Simulation summary

At the r2SCAN+rVV10 level, Pmc2_1 AlInN2 (010) [wurtzite (10-10)]/Ia-3 Lu2O3 (100) shows a work of separation of 1.64 J/m², a shortest interatomic distance across the interface of 2.07 Å and an interface dipole potential of 0.98 eV.

At the r2SCAN+rVV10 level, P6_3/mmc Ti2AlC (0001)/P4_32_12 ZnP2 (001) (remark: this method failed a lab check: work of separation) shows a work of separation of 2.57 J/m².

According to r2SCAN+rVV10, P-3m1 BaMg2Sb2 (0001)/P-1 In4Sn3O12 (001) has a work of separation of 2.13 J/m², a shortest interatomic distance across the interface of 1.91 Å and an interface dipole potential of -1.67 eV.

At the r2SCAN+rVV10 level, Pm-3m BaMoO3 (110)/F-43m BAs (110) (remark: this method failed a lab check: work of separation) shows a work of separation of 1.61 J/m².